crystal & space group & system & theory & remark & result \\
\hline
MgCoCrS4 & Imma & temperature: 300 & DFT-r2SCAN & without scattering by spins & phonon thermal conductivity κ_ph in the direction where it is highest, from the Boltzmann equation with r2SCAN at 300 K 19.96 W m⁻¹ K⁻¹; lattice contribution to the thermal conductivity at 300 K (directional average, single isotope per element, r2SCAN + BTE) 20.00 W m⁻¹ K⁻¹; κ_L along a at 300 K (BTE, r2SCAN) 19.94 W m⁻¹ K⁻¹; lattice thermal conductivity along the b axis at 300 K (BTE, r2SCAN) 19.96 W m⁻¹ K⁻¹; c-axis lattice thermal conductivity at 300 K from the Boltzmann transport equation with r2SCAN 19.18 W m⁻¹ K⁻¹ \\
Al2GaInO6 & #15 & - & DFT-r2SCAN & - & phonon thermal conductivity κ_ph in the direction where it is highest, from the Boltzmann equation with r2SCAN at 300 K 7.70 W m⁻¹ K⁻¹ \\
AlCuSeS & #9 & temperature: 300 & DFT-r2SCAN & - & phonon thermal conductivity κ_ph in the direction where it is highest, from the Boltzmann equation with r2SCAN at 300 K 6.84 W m⁻¹ K⁻¹; lattice contribution to the thermal conductivity at 300 K (directional average, single isotope per element, r2SCAN + BTE) 6.05 W m⁻¹ K⁻¹; proportion of heat-carrying phonon scattering due to four-phonon interactions in an r2SCAN BTE calculation at 300 K 11.2 %; phonon MFP at 50% of cumulative κ_L at 300 K from the Boltzmann transport equation with r2SCAN 178.8 nm; κ_L along a at 300 K (BTE, r2SCAN) 5.80 W m⁻¹ K⁻¹; lattice thermal conductivity along the b axis at 300 K (BTE, r2SCAN) 5.41 W m⁻¹ K⁻¹ \\
AlBa3Sb3 & #64 & - & r²SCAN+rVV10 & - & phonon thermal conductivity κ_ph in the direction where it is highest, from the Boltzmann equation with r2SCAN at 300 K 1.25 W m⁻¹ K⁻¹ \\
AgIn5Se8 & P-42m & - & DFT-r2SCAN & - & phonon thermal conductivity κ_ph in the direction where it is highest, from the Boltzmann equation with r2SCAN at 300 K 2.55 W m⁻¹ K⁻¹ \\
CdGe2O5 & P-1 & - & DFT-r2SCAN & - & phonon thermal conductivity κ_ph in the direction where it is highest, from the Boltzmann equation with r2SCAN at 300 K 4.89 W m⁻¹ K⁻¹ \\
AlCo3Mg2S8 & #166 & - & DFT-r2SCAN & - & phonon thermal conductivity κ_ph in the direction where it is highest, from the Boltzmann equation with r2SCAN at 300 K 18.73 W m⁻¹ K⁻¹; lattice thermal conductivity enhancement on isotopic purification at 300 K (r2SCAN) 1.43 % \\
Lu2O3 & #206 & - & DFT-r2SCAN & - & phonon thermal conductivity κ_ph in the direction where it is highest, from the Boltzmann equation with r2SCAN at 300 K 13.79 W m⁻¹ K⁻¹; lattice thermal conductivity enhancement on isotopic purification at 300 K (r2SCAN) 0.4 % \\